Computed values

Formula & Space group & Case & Functional & Result \\
\hline
MgTi$_5$O$_{10}$ & P2$_1$/m & - & r2SCAN+U & crystallographic density D$_x$ 3.80 g/cm³ \\
Y$_4$InSe$_3$ & Cmmm & - & r2SCAN+rVV10 & average atomic basin volume of indium from Bader analysis 38.1 Å3; average atomic basin volume of yttrium from Bader analysis 16.6 Å3; average atomic basin volume of selenium from Bader analysis 32.4 Å3 \\
RbCdCl$_3$ (rubidium cadmium trichloride) & Pnma & $\mathrm{S_{Cl}}$, site 4c at 0.47 0.25 0.1, in the growth that favours it most & r2SCAN+rVV10 with HSE06 band edges & defect formation enthalpy with the Fermi energy at midgap 0.83 eV \\
SrLa$_2$Ag$_3$ & P4/mmm & - & r2SCAN meta-GGA & ρλ along the worst axis 19.6 ×10⁻¹⁶ Ω m² \\